Calculated properties

Ti2Cr2La3Sr2N10 in I4/mmm, no. 139 was studied in PBEsol+DMFT at 600 K, where its magnetic ions' share of the states at the poorer edge of the gap by DMFT, taken as 0 if there is no gap or a wide band sets it equals 0.00 %. Fe7Mn6 in R-3m, no. 166 was studied in PBEsol+DMFT at 600 K with a fixed double counting, where its magnetic ions' share of the states at the poorer edge of the gap by DMFT, taken as 0 if there is no gap or a wide band sets it equals 0.00 % and its mean lasting moment of the Mn atoms by DMFT equals 3.33 μB. ThMnSiN in P4/nmm (double counting: following, bands: r2scan, kelvin: 600) was studied in r²SCAN+DMFT at 600 K, where its magnetic ions' share of the states at the poorer edge of the gap by DMFT, taken as 0 if there is no gap or a wide band sets it equals 0.00 %. NbZr5C5 in C2/m, no. 12 was studied in PBEsol+DMFT at 600 K with a fixed double counting, where its magnetic ions' share of the states at the poorer edge of the gap by DMFT, taken as 0 if there is no gap or a wide band sets it equals 0.00 %.